Crystal  Space group  Theory  Result
Cs2Ag2TiS4  P42/mcm  GGA-PBE  cell volume V 520.6 Å³; number of atoms in the cell 18
Ti2SnSiO8  I-4m2  SevenNet-0+D3(BJ) (machine-learned potential)  cell volume V 262.6 Å³; number of atoms in the cell 24
Ba4Fe3O7  Imm2  r2SCAN+U  cell volume V 458.4 Å³; number of atoms in the cell 28; volume per atom 16.37 Å³
klockmannite copper(II) selenide  -  GGA-PBE  cell volume V 247.0 Å³; number of formula units Z 6; volume per atom 20.58 Å³
MgZn3SeTe3  Amm2  GGA-PBEsol  cell volume V 442.9 Å³; number of formula units Z 2
CuInSn  F-43m  GGA-PBEsol  cell volume V 252.1 Å³; number of formula units Z 4
Ga6As5N  P31m  r²SCAN  cell volume V 244.5 Å³; number of atoms in the cell 12; volume per atom 20.37 Å³
Ca2HfMoO6  P21/c  r2SCAN+U  cell volume V 247.0 Å³; number of formula units Z 2
olivine-type Tm2ZnS4  -  rev-vdW-DF2  cell volume V 642.9 Å³; number of formula units Z 4
CaIr2Al2  P4/nmm  GGA-PBE  cell volume V (Z = 2) 184.1 Å³
Ir2Ni  P-3m1  PET-OMat-S (machine-learned potential)  cell volume V 40.37 Å³; number of formula units Z 1; volume per atom 13.46 Å³
Ag3Ga  Pm-3m  GGA-PBEsol  cell volume V 65.52 Å³; number of atoms in the cell 4; volume per atom 16.38 Å³
Hf2TiP2  P4/mbm  r²SCAN  cell volume V 162.2 Å³; number of atoms in the cell 10
SiAsSe  Pnna  HSE06+D3  cell volume V (Z = 8) 571.7 Å³
WSnTe4  P3m1  rev-vdW-DF2  cell volume V 171.0 Å³; number of formula units Z 1
Th2N2Se  P-3m1  HSE  cell volume V (5 atoms) 100.5 Å³